crystal & symmetry & functional & result \\
\hline
NaSr$_2$Co$_8$Be$_3$Si$_5$ & P4/mmm & r²SCAN & volume of the unit cell 282.5 Å³; number of atoms in the cell 19; volume per atom 14.87 Å³ \\
GaBAsSb & Pmm2 & PET-MAD-S 1.6 (machine-learned potential) & unit cell volume 81.53 Å³; number of atoms in the cell 4; volume per atom 20.38 Å³ \\
A15 Nb3Ga & Pm-3n & PBEsol & conventional cell volume (Z = 2) 134.0 Å³ \\
Sr$_7$Ni & C2/c & r²SCAN & unit cell volume (Z = 4) 1588 Å³ \\
MgCd$_3$O$_4$ & Cmc2$_1$ & r²SCAN & unit cell volume 482.2 Å³; number of formula units Z 4 \\
Ti7NbO16 & Immm & r²SCANh & unit-cell volume 504.0 Å³; number of formula units Z 2 \\
GeSiO$_4$ & P2$_1$2$_1$2 & rigid-ion Morse (force field) & cell volume V 106.3 Å³; number of formula units Z 2 \\
ordered Hg$_{0.75}$Zn$_{0.25}$Te & R3m & PET-OMAD-S+D3(BJ) (machine-learned potential) & volume of the conventional unit cell (hexagonal axes, 24 atoms) 760.6 Å³; volume per atom 31.69 Å³ \\
NiTcO$_3$ & R3 & r²SCAN+U & cell volume V (hexagonal axes, 60 atoms) 627.0 Å³ \\
CuBiTe & C2/c & r²SCAN & unit cell volume 638.0 Å³; number of formula units Z 8 \\
Co$_3$Pd$_2$Pt$_3$ & P3m1 & PBEsol & conventional cell volume 107.8 Å³; number of atoms in the cell 8 \\
Si$_2$C & C222$_1$ & PET-OMAD-S (machine-learned potential) & cell volume V 291.5 Å³; number of atoms in the cell 24 \\
Sr$_2$Hg$_4$In$_2$BiSb & Cm & PET-OMAD-S (machine-learned potential) & unit cell volume (Z = 2) 555.1 Å³ \\
VTi$_3$Si$_2$Ge$_2$ & Pm & r²SCAN & volume of the unit cell (Z = 1) 119.6 Å³ \\
V & Im$\bar{3}$m & r²SCAN & conventional cell volume (2 atoms) 26.56 Å³ \\
FeCo$_5$Li$_2$ & I4/mmm & PET-OMat-S (machine-learned potential) & unit-cell volume 176.7 Å³; number of formula units Z 2; volume per atom 11.05 Å³ \\
MgZr3N & Pmmm & PBEsol & cell volume V 93.03 Å³; number of atoms in the cell 5 \\
Sn3CSi20 & P3m1 & PBE & conventional cell volume (24 atoms) 502.2 Å³ \\
Th$_2$COTe & Cccm & r²SCAN+rVV10 & unit cell volume 444.2 Å³; number of atoms in the cell 20 \\
HoAgS$_2$ & P3m1 & r²SCAN+rVV10 & unit cell volume 90.72 Å³; number of formula units Z 1 \\
ZrSiO$_4$ & Pmc2$_1$ & PBE & conventional cell volume 211.1 Å³; number of atoms in the cell 12; volume per atom 17.59 Å³ \\
L12 FeNi$_3$ & Pm$\bar{3}$m & PBEsol & unit cell volume 42.39 Å³; number of formula units Z 1 \\
PtSc2Te2 & P-3m1 & r²SCAN & volume of the unit cell 141.8 Å³; number of formula units Z 1 \\
Pd2Si & Immm & optB88-vdW & volume of the conventional unit cell 87.03 Å³; number of formula units Z 2 \\
RuAg & P6$_3$/mmc & LDA & cell volume V (4 atoms) 58.02 Å³ \\
Fe$_3$Co$_4$Ge & P4/mmm & PBEsol & conventional cell volume 88.90 Å³; number of atoms in the cell 8; volume per atom 11.11 Å³ \\
TiPdAl & P6$_3$/mmc & PBEsol & conventional cell volume (6 atoms) 89.56 Å³ \\
Sn2OF2 & C2/m & HSEsol & unit cell volume 364.8 Å³; number of atoms in the cell 20 \\
Mg$_2$AgAlTe$_4$ & I$\bar{4}$2m & BEEF-vdW & unit-cell volume 536.6 Å³; number of atoms in the cell 16 \\
K$_2$ZrWO$_6$ & P4/mmm & PBEsol & conventional cell volume 131.8 Å³; number of formula units Z 1 \\
Ba$_5$Bi$_6$O$_{18}$ & C2/m & r²SCAN & unit-cell volume (Z = 2) 959.9 Å³ \\
Na$_2$MnAs & P4/nmm & r²SCAN & unit cell volume 196.8 Å³; number of atoms in the cell 8; volume per atom 24.60 Å³ \\